Simulation summary

Pb2Bi2Te5 [P-3m1], at 300 K
functional: r2SCAN+rVV10
phonon thermal conductivity (κ_ph): 1.5 W m-1 K-1
lattice thermal conductivity κ_pure of isotopically pure material: 1.5 W m-1 K-1
lattice thermal conductivity at a grain size of 100 nm: 1.2 W m-1 K-1
lattice thermal diffusivity α_L: 1.3 mm²/s
volumetric heat capacity at constant volume: 1.16 MJ/(m³ K)
heat-capacity-weighted anharmonic linewidth (% of frequency): 1.6

Sr3CaIr2O9 [P21/c], at 600 K
functional: r2SCAN meta-GGA
lattice thermal conductivity κ_L in the a direction: 1.5 W m-1 K-1
LTC along the b-axis: 1.6 W m-1 K-1
κ_L along c: 1.6 W m-1 K-1